DFT results

crystal; symmetry; method; remark; result
Eu-In compound EuIn₂; P6₃/mmc; r2SCAN; -; "cell volume (6 atoms) 169.0 Å³; volume per atom 28.16 Å³"
barium bismuth vanadium oxide Ba₂BiVO₆; Pm; PBEsol; -; "cell volume 181.5 Å³; number of formula units Z 1"
rhenium palladium phosphide RePdP₂; P2₁/m; r²SCAN+rVV10; -; "cell volume (Z = 2) 121.8 Å³; volume per atom 15.22 Å³"
wurtzite HgS; -; Stillinger-Weber (force field); -; "cell volume 100.5 Å³; number of atoms in the cell 4"
Zn-Pd-In compound ZnPd₂In; P6₃/mmc; LDA; -; "cell volume (Z = 2) 131.4 Å³; volume per atom 16.43 Å³"
Co-Ga compound Co₂Ga₃; P3̄m1; r2SCAN; -; "cell volume 67.40 Å³; number of formula units Z 1; volume per atom 13.48 Å³"
KSbB₂O₆; Cc; r2SCAN; -; cell volume (Z = 4) 492.8 Å³
RbBaCuZrO₄; P4/nmm; r2SCAN; -; cell volume (Z = 2) 276.0 Å³
TaNb₃N₄O₄; Cm; MACE-MPA-0 (machine-learned potential); -; "cell volume 337.4 Å³; number of atoms in the cell 24"
Ca-Rh-Al compound CaRh₂Al₂; P4/nmm; r2SCAN; -; cell volume (10 atoms) 179.9 Å³
Magnéli phase W₁₈O₄₉; -; BEEF-vdW; -; "cell volume (67 atoms) 907.9 Å³; volume per atom 13.55 Å³"
half-Heusler TaFeSb; F4̄3m; r2SCAN; -; "cell volume 207.5 Å³; number of formula units Z 4"
hexagonal close-packed Ni; -; r²SCAN-L; -; cell volume (2 atoms) 21.43 Å³
RbLiHgS2; I-4m2; r2SCAN; -; cell volume (Z = 2) 244.5 Å³
Zn-Al compound ZnAl; R3̄m; r2SCAN; -; cell volume (hexagonal axes, 6 atoms) 91.56 Å³
Y-Pt-Zn compound YPt₂Zn₃; Imm2; r2SCAN; -; "cell volume 200.4 Å³; number of formula units Z 2"
potassium cadmium beryllium sulfide K₂CdBe₂S₄; C2/m; r2SCAN; -; cell volume (18 atoms) 376.2 Å³
nickel zinc arsenide NiZnAs; F4̄3m; r²SCAN+rVV10; -; "cell volume 174.9 Å³; number of formula units Z 4"
yttrium aluminum nitride Y₆Al₂N; Fm3̄m; r2SCAN; -; "cell volume (36 atoms) 887.0 Å³; volume per atom 24.64 Å³"
TiCoNiAl; Pmmm; PBEsol; -; "cell volume 48.69 Å³; number of atoms in the cell 4"
Si₃N₂O₃; Cmcm; HSE06; doubtful: it relaxed to a cell whose proportions differ from the given one's by over 8%; "cell volume 288.4 Å³; number of formula units Z 4; volume per atom 9.012 Å³"
Pd-Pt-Ag compound Pd₁₂Pt₅Ag; C2/m; r2SCAN; -; "cell volume 545.0 Å³; number of formula units Z 2"
CsCl-type PdAl; -; r2SCAN; -; "cell volume 28.40 Å³; number of formula units Z 1; volume per atom 14.20 Å³"
indium tin telluride In₂SnTe; I4̄2d; HSE06+D3; -; "cell volume 554.4 Å³; number of formula units Z 4"